DFT results

| Compound | Space group | Method | Result |
|---|---|---|---|
| rhombohedral La₄Ti₃O₁₂ | R3̄, rhombohedral | PET-MAD-S 1.6+D3(BJ) (machine-learned potential) | cell volume (hexagonal axes, 57 atoms) 691.4 Å³ |
| tetragonal Sr₂PdLiN | P4/mmm, tetragonal | HSE06 hybrid DFT | conventional cell volume 108.0 Å³; number of formula units Z 1 |
| trigonal In₃PBi₂ | P3m1, trigonal | GGA-PBE | unit cell volume (Z = 1) 214.6 Å³ |
| triclinic KGeTe₃ | P1̄, triclinic | PET-OMat-S (machine-learned potential) | volume of the conventional unit cell 379.4 Å³; number of atoms in the cell 10 |
| SnHgSe2 | P4/mmm | PET-OMAD-S (machine-learned potential) | volume of the unit cell 96.70 Å³; number of atoms in the cell 4; volume per atom 24.17 Å³ |
| tetragonal CsK₂CdH₅ | I4/mcm, tetragonal | r2SCAN meta-GGA | conventional cell volume (36 atoms) 742.7 Å³ |
| monoclinic Cd₃Zn₂SeTe₄ | Cm, monoclinic | Stillinger-Weber (force field) | volume of the unit cell (20 atoms) 607.2 Å³; volume per atom 30.36 Å³ |
| tetragonal Zr₅AlSn₂ | I4/mcm, tetragonal | GGA-PBEsol | volume of the conventional unit cell (32 atoms) 676.8 Å³ |
| cubic GdHfIr₂ | Fm3̄m, cubic | r2SCAN meta-GGA | volume of the conventional unit cell 301.6 Å³; number of formula units Z 4 |
| orthorhombic PbSiGe₂ | Pmm2, orthorhombic | GGA-PBEsol | conventional cell volume 104.1 Å³; number of atoms in the cell 4; volume per atom 26.01 Å³ |
| tetragonal MgZn₃Se₄ | I4̄2m, tetragonal | r2SCAN meta-GGA | cell volume 377.6 Å³; number of atoms in the cell 16 |
| SnI3Br | Pmn21 | PET-MAD-S 1.6+D3(BJ) (machine-learned potential) | unit cell volume (Z = 2) 437.2 Å³; volume per atom 43.72 Å³ |
| BaHfSe3 | Pnma | r2SCAN meta-GGA | unit cell volume (20 atoms) 551.4 Å³; volume per atom 27.57 Å³ |
| YAlN2 | C2/m | PET-OMAD-S (machine-learned potential) | conventional cell volume 185.2 Å³; number of formula units Z 4; volume per atom 11.57 Å³ |
| RbInSn2Se6 | P63/mcm | r2SCAN+rVV10 | volume of the unit cell (20 atoms) 648.0 Å³; volume per atom 32.40 Å³ |
| hexagonal CaC₁₂ | P6/mmm, hexagonal | r2SCAN+rVV10 | volume of the conventional unit cell 123.2 Å³; number of formula units Z 1 |